Computed values

Cs2GeP2 [Ibam]
functional: DFT-PBEsol
cell volume V: 664.3 Å³
number of formula units Z: 4

BeZn2O3 [Imm2]
functional: vdW-DF3-opt2
cell volume V: 120.6 Å³
number of formula units Z: 2

Sr3Pd3Sn [Cmcm]
functional: r²SCAN+rVV10
cell volume V (28 atoms): 724.9 Å³

Pb2HfRuO6 [Fm-3m]
functional: DFT-PBEsol
cell volume V: 518.8 Å³
number of atoms in the cell: 40

SrCu2O3 [Cmmm]
functional: DFT-PBEsol
cell volume V (Z = 2): 156.9 Å³

Cs2Cu2SnSe4 [C222]
functional: DFT-HSE06
cell volume V (Z = 2): 523.8 Å³
volume per atom: 29.10 Å³

GdZn [Pm-3m]
functional: DFT-PBEsol
cell volume V (Z = 1): 44.25 Å³

ordered AlAs0.5Sb0.5 [P3m1]
functional: DFT-PBEsol
cell volume V (4 atoms): 104.1 Å³

Ca2La [Fd-3m]
functional: DFT-r2SCAN
cell volume V: 1062 Å³
number of formula units Z: 8

CuHf2O5 [P21]
functional: DFT-r2SCAN
cell volume V (Z = 4): 360.3 Å³

SrPd3P2 [C2/m]
functional: DFT-r2SCAN
cell volume V: 418.3 Å³
number of formula units Z: 4
volume per atom: 17.43 Å³

hcp Hf [P63/mmc]
functional: DFT-PBE
cell volume V: 45.65 Å³
number of atoms in the cell: 2

SnGeSi [C2/m]
functional: BEEF-vdW
cell volume V (12 atoms): 319.3 Å³

SrPCl [I4mm]
functional: optB88-vdW
cell volume V (6 atoms): 176.2 Å³

Fe3Ni2Rh2 [C2/m]
functional: DFT-r2SCAN
cell volume V: 173.2 Å³
number of atoms in the cell: 14
volume per atom: 12.37 Å³

MgSe [P63mc]
functional: DFT-PBE
cell volume V: 538.7 Å³
number of atoms in the cell: 20

La2AlTaO7 [Cmmm]
functional: SevenNet-0+D3(BJ) (machine-learned potential)
cell volume V: 310.5 Å³
number of atoms in the cell: 22
volume per atom: 14.11 Å³

TiAl3O6 [R3]
functional: MACE-MPA-0 (machine-learned potential)
cell volume V (hexagonal axes): 275.1 Å³
number of atoms in the cell: 30

Cd2SeTe [P3m1]
functional: DFT-PBE
cell volume V: 263.8 Å³
number of formula units Z: 2

Bi4Ge3O12 [I-43d]
functional: DFT-r2SCAN
cell volume V (Z = 4): 1175 Å³

In2Al8P5Sb5 [Cm]
functional: DFT-PBE
cell volume V (40 atoms): 1046 Å³

Fr5HBr4 [I4/m]
functional: mBEEF
cell volume V (20 atoms): 1013 Å³

Sr2ZnNSb [P21/m]
functional: SevenNet-0 (machine-learned potential)
cell volume V: 254.9 Å³
number of atoms in the cell: 10
volume per atom: 25.49 Å³

BaTi2AlO6 [Cm]
functional: DFT-PBEsol
cell volume V: 220.3 Å³
number of atoms in the cell: 20
volume per atom: 11.02 Å³